Crystal & Space group & Theory & Remark & Result \\
\hline
ZnS & P6$_3$/mmc & DFT (PBEsol) & - & cell volume V 273.0 Å³; number of atoms in the cell 12 \\
Cd$_3$HgS$_2$Se$_2$ & Pmm2 & DFT (PBE) & - & volume of the conventional unit cell 225.1 Å³; number of formula units Z 1 \\
needle-like SrHfSe3 & Pnma & r2SCAN+rVV10 & - & unit cell volume (Z = 4) 509.0 Å³ \\
CdCl2-type CoCl$_2$ & - & revPBE+D3 & D3 may have made this false & conventional cell volume (hexagonal axes) 179.7 Å³; number of atoms in the cell 9 \\
Na$_8$Tl$_2$Cl$_7$FBr$_2$ & Pm & DFT (PBEsol) & - & cell volume V (Z = 1) 469.3 Å³ \\
GaGe2Sb & I-42d & PET-OMat-S (machine-learned potential) & - & conventional cell volume 435.6 Å³; number of atoms in the cell 16 \\
MnTe & Cmcm & r2SCAN meta-GGA & doubtful: it relaxed to a cell whose proportions differ from the given one's by over 8% & cell volume (Z = 4) 197.3 Å³ \\
BaSnS$_2$ & P2$_1$/c & r2SCAN+rVV10 & - & unit cell volume 460.9 Å³; number of formula units Z 4 \\
Y$_2$GeS & R$\bar{3}$m & r2SCAN+SOC & - & volume of the unit cell (hexagonal axes, 12 atoms) 283.5 Å³; volume per atom 23.62 Å³ \\
K2NaBi & F-43m & DFT-LDA & - & unit-cell volume (16 atoms) 514.1 Å³ \\
GaAl3N4 & R-3m & DFT (PBE) & - & cell volume (hexagonal axes) 210.1 Å³; number of formula units Z 3 \\
AuZn5 & Cmmm & DFT (PBEsol) & - & unit cell volume (12 atoms) 172.9 Å³ \\
Ba$_2$BeN$_2$ & I4/mmm & mBEEF & - & unit cell volume (Z = 2) 204.9 Å³ \\
RuSn$_8$ & P$\bar{6}$2m & r2SCAN+SOC & - & unit cell volume (9 atoms) 230.0 Å³ \\
EuPdZn & Pnma & r2SCAN meta-GGA & - & unit cell volume 251.5 Å³; number of atoms in the cell 12 \\
TmAgS$_2$ & I4$_1$md & HSE06 hybrid DFT & - & cell volume V (16 atoms) 343.0 Å³ \\
AlPO$_4$ & I$\bar{4}$ & r2SCAN meta-GGA & - & volume of the conventional unit cell 1196 Å³; number of atoms in the cell 60; volume per atom 19.94 Å³ \\
Ca$_{15}$PbBi$_{32}$O$_{64}$ & C2/m & r2SCAN+rVV10 & - & unit cell volume 3808 Å³; number of atoms in the cell 224 \\
La$_2$Fe$_{15}$Co$_2$ & R$\bar{3}$m & DFT (PBE) & - & cell volume (hexagonal axes, 57 atoms) 800.9 Å³; volume per atom 14.05 Å³ \\
Pt2CuAl & Fm-3m & EAM (force field) & - & cell volume V (Z = 4) 219.1 Å³; volume per atom 13.70 Å³ \\
Zr$_3$S$_2$Se$_2$Te$_2$ & C2/m & rev-vdW-DF2 & - & volume of the conventional unit cell 485.0 Å³; number of formula units Z 2 \\
Pd2Ag2Zn & I4/mmm & DFT (PBEsol) & - & volume of the unit cell 150.2 Å³; number of atoms in the cell 10; volume per atom 15.02 Å³ \\
Ti$_2$Ni$_2$GeSi & P4mm & r2SCAN+rVV10 & - & cell volume (6 atoms) 80.77 Å³; volume per atom 13.46 Å³ \\
beta-brass (CuZn) & Pm-3m & r2SCAN meta-GGA & - & cell volume V (Z = 1) 24.86 Å³ \\